formula & space group & method & result \\
\hline
Cd5SSe4 & R3m & PBEsol & unit-cell volume (hexagonal axes) 822.5 Å³; number of formula units Z 3 \\
CaY₂Be₂P₄ON₁₀ & Cmm2 & r2SCAN & unit cell volume (80 atoms) 861.6 Å³ \\
Ba₂AgSb & Fm3̄m & PBE & unit cell volume (16 atoms) 582.1 Å³ \\
Mn5O8 & R-3m & r2SCAN & cell volume V (hexagonal axes) 404.0 Å³; number of atoms in the cell 39 \\